In the lab, ZrSiO4 (I41/amd) shows a bulk modulus of 227 GPa (zircon, single crystal, 298 K, assumed K' of 6.5; data considered anomalous, high-pressure X-ray diffraction). At the PET-OMAD-S (machine-learned potential) level, zircon-type ZrSiO₄ shows a compression modulus of 212 GPa. At the r²SCAN+rVV10 level, Tl3GaF6 (space group P21/c) shows a compression modulus of 42 GPa. At the PBE level, GdPt₈ (space group R3̄m, rhombohedral) shows a compression modulus of 185 GPa. According to PBEsol, NbMo₂ (space group I4/mmm, tetragonal) has a compression modulus of 247 GPa. According to SevenNet-l3i5 (machine-learned potential), Ti₂RuAl (space group P4/mmm, tetragonal) (cell parameters taken from Ti₂RuCu) has a compression modulus of 175 GPa. At the PBE level, NdNiGa2 (space group Cmmm) shows a compression modulus of 89 GPa. According to PBE, La₄ScMg₃ (space group Cmmm, orthorhombic) has a compression modulus of 35 GPa. At the PBEsol level, RbScS₂ (space group R3̄m, rhombohedral) shows a compression modulus of 52 GPa. According to r2SCAN, Lu2CSb (space group P63/mmc) has a compression modulus of 98 GPa. At the r2SCAN level, YGe₂ (space group I4₁/amd, tetragonal) shows a compression modulus of 76 GPa. According to r2SCAN, cubic Laves phase NaPt₂ has a compression modulus of 140 GPa. At the PBEsol level, Si2P2O (space group Cmc21) shows a compression modulus of 35 GPa. According to PBEsol, CaAg (space group P4/mmm) has a compression modulus of 43 GPa. According to EAM (force field), NiPd (space group I4₁/amd, tetragonal) has a compression modulus of 157 GPa. At the PET-OMat-S (machine-learned potential) level, Si10GeCSn8 (space group P1) shows a compression modulus of 61 GPa. According to r²SCAN+rVV10, NaLiTeO₄ (space group P2/m, monoclinic) has a compression modulus of 60 GPa.